compound; symmetry; theory; remark; result
inverse perovskite Ti₃InN; -; PBEsol; -; "cell volume 71.40 Å³; number of atoms in the cell 5; volume per atom 14.28 Å³"
YPd₂Al₃; P6/mmm; PET-OMat-S (machine-learned potential); -; "unit cell volume 106.4 Å³; number of atoms in the cell 6"
Y₂ZrP₃; I4/mmm; r2SCAN; -; "unit cell volume 254.4 Å³; number of atoms in the cell 12"
Ti2VN3; P21/m; PBEsol; -; cell volume (12 atoms) 108.1 Å³
In₃AuP₄; I4̄2m; HSE06; -; volume of the unit cell (Z = 2) 392.8 Å³
Ba₂AlSbO₆; P4/mmm; PBE; -; unit cell volume (Z = 1) 133.6 Å³
Ni₁₄RuGe; Amm2; r2SCAN; -; cell volume (32 atoms) 350.7 Å³
Nb2O3Se; P3m1; PBE+D3(BJ); -; cell volume V (6 atoms) 84.91 Å³
Ca₃Au₄; R3̄; r2SCAN; -; "cell volume V (hexagonal axes) 974.0 Å³; number of atoms in the cell 42"
B₂Al₂P₃Sb; Amm2; PBEsol; -; "unit cell volume 278.3 Å³; number of formula units Z 2; volume per atom 17.40 Å³"
InGaS₂; P6₃mc; PET-OMAD-S+D3(BJ) (machine-learned potential); -; "cell volume V (8 atoms) 178.8 Å³; volume per atom 22.35 Å³"
RuBi₂; C2/m; HSE06; -; cell volume (12 atoms) 303.9 Å³
VRhPtZn; I-4m2; HSE06; doubtful; unit cell volume (Z = 2) 111.4 Å³
Cs₂SiS₃; C2/m; r2SCAN; -; "unit cell volume (Z = 4) 810.5 Å³; volume per atom 33.77 Å³"
HfSbS; C2/m; r2SCAN; -; "volume of the conventional unit cell 282.7 Å³; number of atoms in the cell 12"
Sc₆InGa₂; Immm; r2SCAN; -; "cell volume V 799.2 Å³; number of atoms in the cell 36; volume per atom 22.20 Å³"
Ca2TmNbO6; Imm2; r2SCAN; -; unit-cell volume (20 atoms) 282.4 Å³
alpha-quartz SiO₂; P3₁21; non-SCC DFTB (tight binding); -; "cell volume 110.7 Å³; number of atoms in the cell 9; volume per atom 12.30 Å³"
Mg₂Cd₄SeSTe₄; C2; PBEsol; -; "volume of the unit cell 662.2 Å³; number of atoms in the cell 24"
NaGaCl₃Br; Cm; PET-OMAD-S (machine-learned potential); -; volume of the conventional unit cell (24 atoms) 731.4 Å³
CsCrO₃(OH); P2₁/c; r2SCAN; -; "volume of the unit cell 483.8 Å³; number of formula units Z 4; volume per atom 17.28 Å³"
Cu6ScO8Cl; Fm-3m; r2SCAN; -; unit cell volume (64 atoms) 741.1 Å³
Ca₂TiNbO₆; Pmm2; SevenNet-0 (machine-learned potential); -; "unit cell volume (10 atoms) 127.6 Å³; volume per atom 12.76 Å³"
GeBi₂Se₂Te₂; I4̄m2; PBEsol; -; cell volume (Z = 2) 422.5 Å³